RbKLiFeF6 (F-43m, No. 216); PBEsol; share of the positive part of the expansion at 300 K that modes with a negative Grüneisen parameter cancel, by PBEsol 0.00 %